{"compound": "Ni2RhSe6", "space_group": "#12", "method": "r²SCAN+rVV10", "single-crystal elastic constant C11 [GPa]": 76.2, "single-crystal elastic constant C12 [GPa]": 33.8, "single-crystal elastic constant C13 [GPa]": 54.8, "single-crystal elastic constant C22 [GPa]": 167, "single-crystal elastic constant C23 [GPa]": 62.5, "single-crystal elastic constant C33 [GPa]": 108}
{"compound": "Y3Pd4Al2", "space_group": "#12", "method": "r²SCAN", "R at λ = 450 nm [%]": 40, "R at λ = 550 nm [%]": 55, "R at λ = 633 nm [%]": 61, "R at λ = 650 nm [%]": 63}
{"compound": "M2-phase vanadium(IV) oxide", "method": "r²SCAN+U", "distance to the convex hull [meV atom⁻¹]": 9, "mass per unit volume [g/cm^3]": 4.65, "measured": "density = 4.05 g/cm³ (VO2(B))"}
{"compound": "V4CN3", "space_group": "#25", "method": "GGA-PBEsol", "remark": "without LO-TO splitting", "highest Γ-point phonon frequency [1/cm]": 664}
{"compound": "SiC (110) (F-43m) on Bi2Te2S (0001) (R-3m)", "method": "r²SCAN+rVV10 with HSE06 band edges", "valence band lineup (SiC measured from Bi2Te2S) [eV]": -0.206, "conduction band lineup (SiC measured from Bi2Te2S) [eV]": 1.78}
{"compound": "ScHfBi", "space_group": "#139", "method": "r²SCAN", "nearest-neighbour spacing d(Hf–Hf) [Å]": 2.98, "dNN(Sc–Bi) [Å]": 3.02}
{"compound": "ordered InP0.5As0.5", "space_group": "#9", "system": "neutral P-site vacancy (site 2 of 2), cell size N_atoms = 32", "method": "HSE", "calculated energy gap between occupied and unoccupied states [eV]": 0.000}
{"compound": "SrB6C15N3", "space_group": "#174", "method": "r²SCAN", "shear modulus μ [GPa]": 66, "Young's modulus [GPa]": 163}
{"compound": "Tl2MgCdBr6", "space_group": "R-3", "method": "r²SCAN+rVV10", "thallium electric field gradient (Vzz) [×10²¹ V/m²]": 7.61, "quadrupole asymmetry parameter for thallium": 0.00, "magnesium electric field gradient (Vzz) [×10²¹ V/m²]": 0.15, "quadrupole asymmetry parameter for magnesium": 0.00, "Mg NQCC (absolute value) [MHz]": 0.719, "highest ν_NQR(Mg) [MHz]": 0.216}
{"compound": "Sb2O2Se", "space_group": "#11", "method": "HSE06+D3(BJ)", "calculated band-gap energy [eV]": 2.3}
{"compound": "Sc2Rh2Ga3Al", "space_group": "Cm", "method": "r²SCAN", "average Bader charge of Sc [e]": 1.60, "average Bader charge of Rh [e]": -1.91, "average Bader charge of Ga [e]": -0.24, "average Bader charge of Al [e]": 1.34}
{"compound": "ordered Ga0.5Al0.5P", "space_group": "#115", "method": "r²SCAN", "mean energy of the longitudinal polar phonons [meV]": 54}